NbVN (P31m, #157) | TM | unit cell volume: 107.4 Å³ | number of formula units Z: 3
Zr2VAl3 (P6_3/mmc, #194) | DFT-PBEsol | volume of the conventional unit cell: 208.9 Å³ | number of atoms in the cell: 12 | volume per atom: 17.41 Å³
YPtSi (P2_13, #198) | DFT (r2SCAN) | unit cell volume (Z = 4): 244.6 Å³
InAlSe3 (R3m, #160) | r2SCAN+rVV10 | cell volume V (hexagonal axes): 380.4 Å³ | number of atoms in the cell: 15
Sr2ScO4 (I4/mmm, #139) | rMS-RPBEl | volume of the conventional unit cell: 219.8 Å³ | number of formula units Z: 2 | volume per atom: 15.70 Å³
NbMo3C2N2 (Pmm2, #25) | DFT-PBEsol | cell volume V (Z = 1): 81.49 Å³
ZrCdNAs (R-3m) | DFT (r2SCAN) | cell volume (hexagonal axes): 428.4 Å³ | number of formula units Z: 6
cadmium(II) chloride (Pnnm, #58) | DFT-PBEsol | unit cell volume: 146.1 Å³ | number of formula units Z: 2